Simulation summary

crystal; method; remark; film's out-of-plane static permittivity
YOF(011̄2) grown on Mo(111); r2SCAN+rVV10; this method missed its lab check; 12.0